DFT results

Formula, Symmetry, Method, Result
BaPuV2O8, C2/m, r2SCAN shifted to the HSE06 gap, refractive index at 589 nm (at 13° from a) 1.92; refractive index at 589 nm (along b) 1.93; refractive index at 589 nm (at 15° from c) 1.99
I4O20Rb2U3, P-1, r2SCAN shifted to the HSE06 gap + SOC, refractive index at 589 nm (nearly perpendicular to the ab plane) 1.84; refractive index at 589 nm (at 28° from b) 1.97; refractive index at 589 nm (at 30° from a) 2.00
C16H36Ag2N4O5, C2, r2SCAN+rVV10 shifted to the HSE06 gap, refractive index at 589 nm (at 8° from c) 1.59; refractive index at 589 nm (along b) 1.64; refractive index at 589 nm (nearly perpendicular to the bc plane) 1.65
C9H4ClErN2O8, P-1, r2SCAN+rVV10 shifted to the HSE06 gap, refractive index at 589 nm (at 13° from a) 1.61; refractive index at 589 nm (at 16° from b) 1.91; refractive index at 589 nm (at 32° from c) 2.12
BeCsLaSe3, Cmcm, r2SCAN+rVV10 shifted to the HSE06 gap, refractive index at 589 nm (along a) 2.38; refractive index at 589 nm (along b) 2.23; refractive index at 589 nm (along c) 2.39
C2H6O6P2Pu, P2_1/c, r2SCAN+rVV10 shifted to the HSE06 gap, refractive index at 589 nm (along a) 1.66; refractive index at 589 nm (perpendicular to the ab plane) 1.71; refractive index at 589 nm (along b) 1.71
I6InMgSc, P312, r2SCAN+rVV10 shifted to the HSE06 gap, refractive index at 589 nm (across c) 2.40; refractive index at 589 nm (along c) 2.44
ClPrS, P2_1/c, r2SCAN+rVV10 shifted to the HSE06 gap, refractive index at 589 nm (nearly perpendicular to the bc plane) 2.12; refractive index at 589 nm (at 3° from c) 2.28; refractive index at 589 nm (along b) 2.29
Na4Se4Th, C2/m, r2SCAN+rVV10 shifted to the HSE06 gap, refractive index at 589 nm (at 25° from c) 2.19; refractive index at 589 nm (along b) 2.29; refractive index at 589 nm (at 58° from a) 2.30
C15H7BBr4F2N2, C2/c, r2SCAN+rVV10 shifted to the HSE06 gap, refractive index at 589 nm (at 8° from c) 1.64; refractive index at 589 nm (along b) 2.35; refractive index at 589 nm (nearly perpendicular to the bc plane) 3.46
C24H46Cl2P2Pd, P-1, r2SCAN+rVV10 shifted to the HSE06 gap, refractive index at 589 nm (at 42° from c) 1.69; refractive index at 589 nm (at 48° from b) 1.73; refractive index at 589 nm (at 51° from b) 1.79